1. Ag$_3$IrF$_6$ (space group P2$_1$/c): r²SCAN electron occupation of the 4d subshell per silver atom 9.9, mean energy of the filled silver 4d states measured from the valence band edge -2.03 eV, electron occupation of the 5d subshell per iridium atom 7.0, mean energy of the filled iridium 5d states measured from the valence band edge -1.85 eV, electron occupation of the 2p subshell per fluorine atom 5.6, mean energy of the filled fluorine 2p states measured from the valence band edge -5.44 eV
2. ZnC2H6 (space group P21/c): r²SCAN + spin-orbit coupling spin splitting of the valence band 0.00 meV, α (VB spin splitting) 0.00 eV Å, conduction-band spin splitting 0.00 meV, spin-splitting coefficient α$_{CB}$ 0.00 eV Å
3. Ti$_5$N$_4$(001) (space group I4/m): r²SCAN electron work function 2.92 eV
4. Bi$_4$Ru$_2$O$_{11}$ (space group P$\bar{1}$): r²SCAN calculated energy gap 0.41 eV